Computed values

formula & space group & theory & remark & result \\
\hline
C$_{10}$H$_{10}$O$_4$S$_2$ & P$\bar{1}$ & r2SCAN+rVV10 & - & unit cell volume 249.6 Å³; number of atoms in the cell 26 \\
Ti$_2$CaSrO$_6$ & P4mm & r2SCAN & - & unit cell volume 117.6 Å³; number of formula units Z 1; volume per atom 11.76 Å³ \\
Al$_2$SiO$_5$ & I4$_1$/amd & r2SCAN & - & unit cell volume (Z = 4) 318.4 Å³ \\
TiVMo2N4 & P2/m & HSE06 & - & unit cell volume 74.69 Å³; number of formula units Z 1 \\
orthorhombic ZnCs2Ge3Te8 & P2_12_12_1 & BLYP & it relaxed far from the starting structure & unit cell volume (Z = 4) 2766 Å³ \\
La2Sc2Pt2O & I4/mmm & r2SCAN & - & unit cell volume 291.3 Å³; number of formula units Z 2 \\
Cu$_2$Ni$_5$Sb & I4/mmm & r2SCAN & - & unit cell volume (Z = 2) 187.2 Å³ \\
YZnPb & P63/mmc & PET-OMAD-S (machine-learned potential) & - & unit cell volume (12 atoms) 280.1 Å³ \\
Al$_3$Hf$_4$ & P6/mmm & LDA & - & unit cell volume (7 atoms) 126.1 Å³ \\
Au2SnTe3 & Cmc21 & rVV10 & doubtful: the cells may differ in a second way, such as a distortion that only some of them made, so their differences needn't come from the stated change & unit cell volume (Z = 4) 822.1 Å³ \\
Ni$_2$Co$_3$Fe & P$\bar{6}$2m & r2SCAN & - & unit cell volume 64.68 Å³; number of atoms in the cell 6 \\
SnPt$_8$ & I4/mmm & HSE06 & - & unit cell volume 279.8 Å³; number of formula units Z 2; volume per atom 15.54 Å³ \\
Zn$_2$Pt$_3$Mg & P4/mmm & r2SCAN & - & unit cell volume 87.48 Å³; number of formula units Z 1; volume per atom 14.58 Å³ \\
Li6AgCl8 & Fm-3m & r2SCAN & - & unit cell volume 1094 Å³; number of formula units Z 4; volume per atom 18.23 Å³ \\
Sb$_4$Se$_5$S & Pmn2$_1$ & MACE-MPA-0+D3(BJ) (machine-learned potential) & - & unit cell volume 539.7 Å³; number of formula units Z 2 \\
Be3(BO3)(CO3)(OH) & P21 & HSE06 & - & unit cell volume 283.7 Å³; number of atoms in the cell 26 \\
B1 cadmium oxide & - & rVV10 & - & unit cell volume (8 atoms) 109.3 Å³ \\
Ba2NiTaO6 & Fm-3m & r2SCAN+U & - & unit cell volume (40 atoms) 524.4 Å³ \\
VNaCs$_2$O$_4$ & P2$_1$/m & r2SCAN & - & unit cell volume (16 atoms) 309.4 Å³ \\
ZnIn3P4 & P-43m & r2SCAN+rVV10 & - & unit cell volume (8 atoms) 191.0 Å³ \\
GaFeMn$_4$ & C2/m & r2SCAN+rVV10 & - & unit cell volume 157.3 Å³; number of atoms in the cell 12 \\
Al$_2$Ba$_3$Si$_2$H$_4$ & R$\bar{3}$m & r2SCAN+rVV10 & - & unit cell volume (hexagonal axes, Z = 3) 691.0 Å³ \\
YPd2Sb & Fm-3m & r2SCAN & - & unit cell volume (Z = 4) 310.7 Å³; volume per atom 19.42 Å³ \\
AgPdZr$_4$ & P4/mmm & r2SCAN & - & unit cell volume (6 atoms) 124.0 Å³ \\